DFT results

Compound, Space group, System, Functional, Remark, Result, observed
LuNbS4, C2/c, -, B3LYP+SOC, -, calculated smallest direct gap 1.687 eV, -
Ni5B2, C2/c, "(20-1) surface, no spin", DFT (PBEsol), -, work function 5.30 eV, -
ordered Ta0.75Nb0.25NO, C2, -, SevenNet-l3i5 (machine-learned potential), -, bulk modulus 205 GPa, -
YAu2Al4, Pnma, -, DFT (r2SCAN), -, volume 18.2 Å³ per atom, -
C20H26O16Zn2(1-10) surface, P-1, "HO (out of CH3O2) termination above H3O and, on the other side, CH2O (out of CH3O2) termination above C2H2", r²SCAN+rVV10, -, mean surface energy 0.22 J/m²; mean tensile surface stress averaged over directions 0.1 N/m, -
NbNi2Al, P4/mmm, -, hybrid DFT (HSE06), -, calculated band gap 0.00 eV, "NbNi2Al (Heusler, Fm-3m): band gap 0 eV (a metal, no gap)"
RbAgInBr6, C2, -, r²SCAN+rVV10, -, hole mass (along b) 9.4 m_e; hole mass (at 7° from the normal to the bc plane) 21 m_e, -
BaAg4As2(001) surface, P42/mnm, thickness t = 10.7 Å, hybrid DFT (HSE06), -, density of states within about 0.2 eV of the Fermi level 0.176 states/eV per atom, -
MgZr2Au3, P4/mmm, -, DFT (r2SCAN), -, field gradient Vzz (Mg) 0.34 ×10²¹ V/m²; field gradient's asymmetry (Mg) 0.00; quadrupole coupling size (Mg) 1.61 MHz; highest NQR line (Mg) 0.484 MHz; field gradient Vzz (Zr) 1.84 ×10²¹ V/m²; field gradient's asymmetry (Zr) 0.00, -
TaNb4Si3, I4/mcm, -, DFT (r2SCAN), "metallic, and in good metals electrons carry most of the heat", bulk over shear modulus 1.78; longitudinal sound speed 6.59 km/s; transverse sound speed 3.74 km/s; mean sound speed 4.15 km/s; Debye temperature 491 K; minimum lattice thermal conductivity 1.2 W/(m K), -
CdSnP2 chalcopyrite, -, -, rSCAN, -, calculated smallest direct gap 0.788 eV, band gap 1.17 eV (chalcopyrite)
Mg3Ir5Si2, P4/mbm, -, DFT (r2SCAN), -, absorption of a small sphere in water (400 to 700 nm) 20 μm²/μm³; absorption of a small sphere in water (700 to 1350 nm) 6.1 μm²/μm³, -
La3GaI3, I4132, -, r²SCAN+rVV10, -, calculated band gap 0.00 eV, -
ordered Sc0.5In0.5N, P4mm, -, DFT (PBEsol), -, calculated band gap 0.34 eV, -
Fm-3m CaF2(110) deposited on Pa-3 SrN2O6(110), -, -, r²SCAN+rVV10 with HSE06 band edges, -, valence offset (film less substrate) -0.928 eV; conduction offset (film less substrate) 2.78 eV, -
Sc2Cr2Ge2C, I4/mmm, -, DFT (r2SCAN), -, "electrons per atom (filled shells, Sc 3d) 1.8; band centre from the Fermi level (filled shells, Sc 3d) -2.27 eV; electrons per atom (filled shells, Cr 3d) 5.0; band centre from the Fermi level (filled shells, Cr 3d) -2.53 eV; electrons per atom (filled shells, Ge 4s) 1.4; band centre from the Fermi level (filled shells, Ge 4s) -9.05 eV", -